First-principles data

Crystal, Symmetry, Theory, Remark, Result
tetragonal NpOS, P4/nmm, r2SCAN meta-GGA, -, magnetic moment 3.0 μB/formula unit
hexagonal Na₄BO₃Cl, P6̄m2, DFT (PBE), -, magnetic moment per formula unit 0.00 μB
cubic CoW₇, Im3̄m, r2SCAN meta-GGA, another spin order may be lower, total magnetic moment 2.33 μB per formula unit
monoclinic Sm₂GeO₅, C2/c, r2SCAN meta-GGA, 4f moments left out, total spin moment 0.00 μB per formula unit
orthorhombic V₂RbO₅, Pmmn, DFT (PBEsol), another spin order may be lower, total spin moment 1.00 μB per formula unit
orthorhombic FeNi₂F₇, P2₁2₁2, r2SCAN+U, -, total spin moment per formula unit 0.00 μB
tetragonal Hf₆Ge₇Se₇, I4/mmm, r2SCAN+rVV10, -, magnetic moment per formula unit 0.00 μB
tetragonal HfInCuS₄, P4₁22, r2SCAN+rVV10, -, magnetic moment per formula unit 0.00 μB
monoclinic PNO₄, P2₁/c, r2SCAN+rVV10, -, total magnetic moment 0.00 μB/formula unit
TaNb2Se5, C2221, r2SCAN+rVV10, the magnetic order is undecided, total magnetic moment 0.6 μB/formula unit
monoclinic Al₂Ag₂Te₃Se, C2, r2SCAN+rVV10, -, M_tot 0.00 μB per formula unit
rhombohedral Ge₈Te₇Se, R3m, r2SCAN+rVV10, -, M_tot 0.00 μB per formula unit